At the PBEsol+DMFT at 600 K with a fixed double counting level, LaCr12B6 (space group R-3m) (double counting: fixed, kelvin: 600) shows a percentage of magnetic-ion-derived states at the poorer edge of the DMFT gap Eg, reported as 0 if Eg is zero or set by a wide band of 0.0 %.
At the PBEsol+DMFT at 600 K with a fixed double counting level, FeBe4Ga (space group F-43m) shows a percentage of magnetic-ion-derived states at the poorer edge of the DMFT gap Eg, reported as 0 if Eg is zero or set by a wide band of 0.0 %.